We ran PET-OMAD-S (machine-learned potential) on Cu1 Ge1 N4 Sc2 (P-6m2) and found that its cell volume V (Z = 1) is 96.10 Å³ and its volume per atom is 12.01 Å³. We ran PBEsol on Au6 Sn1 Ti1 (C2/m) and found that its cell volume V (16 atoms) is 282.4 Å³. We ran LDA on As3 Ga4 Sb1 (Cm) and found that its cell volume V is 381.8 Å³ and its number of formula units Z is 2. We ran PET-OMat-S (machine-learned potential) on F6 In1 Na1 Rb2 (Fm-3m) and found that its cell volume V (Z = 4) is 692.4 Å³. We ran r2SCAN+rVV10 on Sb1 Se3 (R-3) and found that its cell volume V (hexagonal axes) is 690.0 Å³ and its number of atoms in the cell is 24. We ran r2SCAN+rVV10 on Au1 Se1 Ta1 (C2/m) and found that its cell volume V (Z = 32) is 1838 Å³. We ran LDA on ordered Mg₂Si₀.₂₅Ge₀.₇₅ (Pm-3m) and found that its cell volume V (12 atoms) is 249.5 Å³. When WC-type RuB is calculated with AM05, the cell volume V (Z = 1) is 19.71 Å³. When cubic SrF₂ is calculated with r2SCAN+rVV10, the cell volume V (Z = 4) is 191.6 Å³. We ran r²SCAN on Cd1 Mg5 Te6 (Cm) and found that its cell volume V is 815.7 Å³ and its number of formula units Z is 2. When Cl1 H1 O1 Zn1 (Pmn2₁) is calculated with r²SCAN, the cell volume V (8 atoms) is 104.2 Å³. When Ga1 P1 is calculated with PBE, the cell volume V is 166.6 Å³ and the number of formula units Z is 4. We ran r²SCAN on Ca1 Pr2 Y1 Zn2 (P4/mmm) and found that its cell volume V (6 atoms) is 175.3 Å³. When Ag1 Cu1 In1 Y1 (Imm2) is calculated with HSE06, the cell volume V is 158.9 Å³ and the number of atoms in the cell is 8. When F6 Fr3 La1 (I4/m) is calculated with BEEF-vdW, the cell volume V is 574.5 Å³ and the number of formula units Z is 2. When O7 Pd1 Y4 (P-1) is calculated with r²SCAN, the cell volume V is 320.2 Å³ and the number of atoms in the cell is 24. We ran PET-OMat-S (machine-learned potential) on As1 In3 N2 (I4/mmm) and found that its cell volume V (Z = 2) is 204.5 Å³ and its volume per atom is 17.04 Å³. When ordered Hg₀.₅Cd₀.₅S (P6₃mc) is calculated with PBEsol, the cell volume V (8 atoms) is 201.3 Å³. We ran SCAN on ordered CdSe₀.₇₅Te₀.₂₅ (Cm) and found that its cell volume V is 479.6 Å³ and its number of atoms in the cell is 16. We ran r²SCAN on Ca1 F6 Hg1 Na2 (R3) and found that its cell volume V (hexagonal axes) is 439.5 Å³, its number of formula units Z is 3 and its volume per atom is 14.65 Å³. We ran PBEsol on RbTaF6 (R-3m) and found that its cell volume V (hexagonal axes) is 433.3 Å³, its number of formula units Z is 3 and its volume per atom is 18.05 Å³. When L12 Ni3Fe (Pm-3m) is calculated with MEAM (force field), the cell volume V (Z = 1) is 44.88 Å³. When Cd15SnGe8Si8P32 (P-4) is calculated with r2SCANh, the cell volume V (Z = 1) is 1402 Å³. When Mg2 Mo3 O8 (C2/m) is calculated with PBEsol, the cell volume V is 280.8 Å³, the number of atoms in the cell is 26 and the volume per atom is 10.80 Å³.